We ran r²SCAN+rVV10 with HSE06 band edges on 1L-InOCl/1L-PbI2 and found that its Ec(InOCl) - Ec(PbI2) is -0.222 eV.
We ran r²SCAN+rVV10 with HSE06 band edges on 1L-SnSe2/1L-WSi2N4 (remark: unreliable, as it has next to no gap) and found that its Ec(SnSe2) - Ec(WSi2N4) is -2.07 eV.
When WSTe on MoSeTe is calculated with r²SCAN+rVV10 with HSE06 band edges, the Ec(WSTe) - Ec(MoSeTe) is 0.417 eV.
When 1L-PtS2/1L-WS2 is calculated with r²SCAN+rVV10 with HSE06 band edges, the Ec(PtS2) - Ec(WS2) is -0.454 eV.
When 1L-SnS2/1L-CdPSe3 is calculated with r²SCAN+rVV10 with HSE06 band edges, the Ec(SnS2) - Ec(CdPSe3) is -1.052 eV.
When 1L-WSeTe/1L-PtO2 is calculated with r²SCAN+rVV10 with HSE06 band edges (remark: unreliable, as it has next to no gap), the Ec(WSeTe) - Ec(PtO2) is 1.29 eV.
When 1L-HfSe3/1L-In2Se3-oct is calculated with r²SCAN+rVV10 with HSE06 band edges (remark: unreliable, as it has next to no gap), the Ec(HfSe3) - Ec(In2Se3-oct) is 0.520 eV.
We ran r²SCAN+rVV10 with HSE06 band edges on 1L-GaS/1L-PtTeSe and found that its Ec(GaS) - Ec(PtTeSe) is 0.956 eV.
We ran r²SCAN+rVV10 with HSE06 band edges on 1L-MoTe2/1L-GaS and found that its Ec(MoTe2) - Ec(GaS) is -0.179 eV.
When 1L-PbO/1L-SnS is calculated with r²SCAN+rVV10 with HSE06 band edges, the Ec(PbO) - Ec(SnS) is 0.997 eV.
When 1L-HfS2/1L-MoTe2 is calculated with r²SCAN+rVV10 with HSE06 band edges, the Ec(HfS2) - Ec(MoTe2) is -1.045 eV.
We ran r²SCAN+rVV10 with HSE06 band edges on 1L-WS2/1L-GeBi2Te4 and found that its Ec(WS2) - Ec(GeBi2Te4) is 0.921 eV.
When 1L-SnSe2/1L-WSe2 is calculated with r²SCAN+rVV10 with HSE06 band edges, the Ec(SnSe2) - Ec(WSe2) is -1.49 eV.
When 1L-SiH/1L-PtO2 is calculated with r²SCAN+rVV10 with HSE06 band edges (remark: unreliable, as it has next to no gap), the Ec(SiH) - Ec(PtO2) is 1.90 eV.
When 1L-CdI2/1L-MoS2 is calculated with r²SCAN+rVV10 with HSE06 band edges, the Ec(CdI2) - Ec(MoS2) is 0.597 eV.
When 1L-YOI/1L-In2Se3-oct is calculated with r²SCAN+rVV10 with HSE06 band edges, the Ec(YOI) - Ec(In2Se3-oct) is 2.95 eV.